Compound & Space group & System & Method & Optical absorption threshold at 10 per micron [eV] & R at 589 nm [%] & n at 589 nm & Imaginary refractive index (589 nm) & n at 193 nm & Imaginary refractive index (193 nm) \\
\hline
PtN$_2$O$_2$ & R$\bar{3}$m, rhombohedral & uniaxial [1$\bar{1}$00] strain of +2.4% & TASK & 2.661 & 18.94 & 2.541 & 0.000 & 1.587 & 0.696 \\
In$_2$Si$_2$O$_7$ & C2/m, monoclinic & under 10 GPa pressure & LC-ωPBE & 11.73 & 4.269 & 1.521 & 0.000 & 1.574 & 0.000 \\